Crystal & Symmetry & Method & Remark & Result \\
\hline
AlVW2O8 & P2/c, no. 13 & r²SCAN+U & - & energy above the hull (EAH) 38 meV per atom; ρ 7.63 g/cc \\
monoclinic Cu6Sn5(112) surface & - & r²SCAN & on (112), O next to Sn, H to Cu & kinetic barrier to dissociation of surface-bound H2O with the r2SCAN meta-GGA 1.03 eV; r2SCAN H2O(g) dissociative chemisorption barrier 0.69 eV; r2SCAN transition-state energy for H2O dissociation 0.69 eV \\